Simulation summary

r²SCAN predicts that Y<sub>6</sub>P<sub>5</sub>S (C2/m, No. 12) has a zz component of the S electric-field-gradient tensor in its principal axis system of 0.07 ×10²¹ V/m², an EFG asymmetry (S) of 0.35, a S quadrupolar coupling magnitude of 0.113 MHz and a highest pure quadrupole resonance frequency of sulfur of 0.058 MHz.

r²SCAN+rVV10 gives CsSmZnTe3 (Cmcm) (at 300 K) an intragranular κ<sub>lat</sub> along the a axis (grain size 100 nm) of 1.3 W m⁻¹ K⁻¹, a b-axis lattice thermal conductivity of a single 100 nm grain of 0.34 W m⁻¹ K⁻¹ and an intragrain lattice thermal conductivity along c for a grain size of 100 nm of 0.84 W m⁻¹ K⁻¹.

r²SCAN+rVV10 gives polar orthorhombic hafnia-type HfO<sub>2</sub>(210) with a Ta(110) overlayer (remark: this method failed a lab check: a work of adhesion's change between two substrates) a work of separation of 1.88 J/m^2, a work of adhesion W<sub>ad</sub> (at most 2γ_metal) of 1.88 J/m^2 and a contact angle of 110 °.

r²SCAN+rVV10 predicts that InTe (indium(II) telluride) (C2/m, No. 12) has an exfoliation energy per unit area of 14.9 meV/Å², an E<sub>exf</sub> per atom of 69 meV atom⁻¹ and a monolayer ionization energy of 5.36 eV.